First-principles data

Q: What does DFT (r2SCAN) give for FeNiIr4Ga2 (P4/mmm, tetragonal)?
A: The unscreened plasma energy of free electrons is 4.51 eV, the least unscreened plasma energy over polarisations is 4.33 eV, the lowest plasmon is 20.46 eV, the sunlight absorbed by an opaque piece is 45 %, the daylight through a 10 nm film is 16 % and the width of hyperbolic range is 0.00 eV.

Q: What does DFT (r2SCAN) give for La2AlSn2 (C2/m, monoclinic)?
A: The unscreened plasma energy of free electrons is 1.77 eV, the least unscreened plasma energy over polarisations is 1.43 eV, the lowest plasmon is 12.82 eV, the sunlight absorbed by an opaque piece is 49 %, the daylight through a 10 nm film is 26 % and the width of hyperbolic range is 0.00 eV.

Task: estimate the DFT (r2SCAN) result for TaCo (P63/mmc).
Answer: unscreened plasma energy of free electrons 2.90 eV, least unscreened plasma energy over polarisations 2.54 eV, lowest plasmon 21.27 eV, sunlight absorbed by an opaque piece 39 %, daylight through a 10 nm film 17 % and width of hyperbolic range 0.00 eV

Q: What does DFT (r2SCAN) give for Fe5Co (P-3m1)?
A: The unscreened plasma energy of free electrons is 6.08 eV, the lowest plasmon is 7.04 eV, the plasmonic quality −ε1/ε2 at 633 nm is 0.13, the sunlight absorbed by an opaque piece is 38 %, the daylight through a 10 nm film is 24 % and the width of hyperbolic range is 0.00 eV.

Q: What does DFT (r2SCAN) give for Mg5PdAu2 (Pbam, orthorhombic)?
A: The unscreened plasma energy of free electrons is 6.53 eV, the least unscreened plasma energy over polarisations is 6.32 eV, the lowest plasmon is 9.14 eV, the plasmonic quality −ε1/ε2 at 633 nm is 2.0, the sunlight absorbed by an opaque piece is 18 % and the daylight through a 10 nm film is 34 %.

Task: estimate the DFT (r2SCAN) result for La3Pt4Sb4 (Immm).
Answer: unscreened plasma energy of free electrons 2.42 eV, least unscreened plasma energy over polarisations 1.35 eV, lowest plasmon 12.59 eV, sunlight absorbed by an opaque piece 52 %, daylight through a 10 nm film 32 % and width of hyperbolic range 0.00 eV

Task: estimate the DFT (r2SCAN) result for Zr4AgAuC2 (Amm2).
Answer: unscreened plasma energy of free electrons 3.10 eV, least unscreened plasma energy over polarisations 2.67 eV, lowest plasmon 15.34 eV, sunlight absorbed by an opaque piece 48 %, daylight through a 10 nm film 31 % and width of hyperbolic range 0.00 eV

Q: What does DFT (r2SCAN) give for Ti3Ni2Ga3 (P-62m, hexagonal)?
A: The unscreened plasma energy of free electrons is 2.93 eV, the least unscreened plasma energy over polarisations is 2.14 eV, the lowest plasmon is 15.62 eV, the sunlight absorbed by an opaque piece is 41 %, the daylight through a 10 nm film is 20 % and the width of hyperbolic range is 0.00 eV.

Task: estimate the DFT (r2SCAN) result for Ti2CP (P63/mmc, hexagonal).
Answer: unscreened plasma energy of free electrons 4.22 eV, least unscreened plasma energy over polarisations 3.38 eV, lowest plasmon 20.47 eV, sunlight absorbed by an opaque piece 50 %, daylight through a 10 nm film 24 % and width of hyperbolic range 0.00 eV

Task: estimate the DFT (r2SCAN) result for Hf2TiFe3 (P4/mmm, tetragonal).
Answer: unscreened plasma energy of free electrons 3.47 eV, least unscreened plasma energy over polarisations 3.13 eV, lowest plasmon 16.00 eV, sunlight absorbed by an opaque piece 46 %, daylight through a 10 nm film 17 % and width of hyperbolic range 0.00 eV

Task: estimate the DFT (r2SCAN) result for SrGaGe (P3m1).
Answer: unscreened plasma energy of free electrons 3.93 eV, least unscreened plasma energy over polarisations 3.78 eV, lowest plasmon 12.74 eV, interband onset 0.42 eV, sunlight absorbed by an opaque piece 57 % and daylight through a 10 nm film 26 %

Task: estimate the DFT (r2SCAN) result for BaMgAuAl2 (Imm2).
Answer: unscreened plasma energy of free electrons 4.35 eV, least unscreened plasma energy over polarisations 4.01 eV, lowest plasmon 10.94 eV, plasmonic quality −ε1/ε2 at 633 nm 0.17, sunlight absorbed by an opaque piece 39 % and daylight through a 10 nm film 24 %